Simulation summary

Within HSE, TiWSi2 in Imm2 is found to have an electronic density of states near the Fermi level (within about 0.2 eV) of 0.263 states/eV per atom and an average band velocity magnitude at E_F of 6.695 10⁵ m/s.

B19 IrMo in Pmma was studied in MS1, where its electronic density of states near the Fermi level (within about 0.2 eV) equals 0.650 states/eV per atom and its average band velocity magnitude at E_F equals 5.584 10⁵ m/s.

Within r²SCAN, L12 Pd3Cr in Pm-3m (remark: not the ground state) is found to have an electronic density of states near the Fermi level (within about 0.2 eV) of 1.368 states/eV per atom, an average band velocity magnitude at E_F of 2.725 10⁵ m/s, a near-E_F spin polarization of 50.97 % and a maximum site-projected spin moment of 3.445 Bohr magnetons.

Mo2VHf2 in R-3m (+2.4% [11-20] uniaxial strain) was studied in r2SCAN+rVV10, where its electronic density of states near the Fermi level (within about 0.2 eV) equals 1.017 states/eV per atom.

D022 Pd3Ta ([100] axis strained by +3.6%, remaining dimensions unchanged) was studied in WC, where its electronic density of states near the Fermi level (within about 0.2 eV) equals 0.390 states/eV per atom and its average band velocity magnitude at E_F equals 5.010 10⁵ m/s.

Within optB88-vdW, a (10-10) slab of Ag3Pd2Mg3 in P-62m (thickness t = 12.6 Å) is found to have an electronic density of states near the Fermi level (within about 0.2 eV) of 0.312 states/eV per atom.

W4CuAl5 in P4/mmm was studied in r²SCAN, where its electronic density of states near the Fermi level (within about 0.2 eV) equals 0.546 states/eV per atom.

AuInSn in R-3m was studied in r²SCAN, where its electronic density of states near the Fermi level (within about 0.2 eV) equals 0.351 states/eV per atom.

InScDy2O in P4/mmm was studied in HSE (remark: doubtful), where its electronic density of states near the Fermi level (within about 0.2 eV) equals 0.468 states/eV per atom.

Fe5Ga in P-3m1 was studied in SCAN, where its electronic density of states near the Fermi level (within about 0.2 eV) equals 0.436 states/eV per atom, its near-E_F spin polarization equals -18.33 % and its maximum site-projected spin moment equals 2.742 Bohr magnetons.

A (110) slab of GaIr2Ti8 in C2/m (thickness t = 4.1 Å) was studied in r²SCAN, where its electronic density of states near the Fermi level (within about 0.2 eV) equals 1.059 states/eV per atom.

Sn3Co2 in P6_3/mmc was studied in r²SCAN, where its electronic density of states near the Fermi level (within about 0.2 eV) equals 0.691 states/eV per atom.